First-principles data

wurtzite ZnO in No. 186, defect pair of H at an interstitial site and the Zn vacancy by r²SCAN -> (−1/0) acceptor level above the valence band 0.19 eV
TiMoCu in P4/nmm by PBEsol -> bulk modulus B_0 188 GPa
Ga2ZnBa in No. 166 by r²SCAN -> average volume per atom 25.2 A^3/atom
CdPdPtSc in No. 119 by vdW-DF-cx (remark: doubtful: it includes the strain energy of another functional's geometry) -> heat of formation -0.88 eV atom⁻¹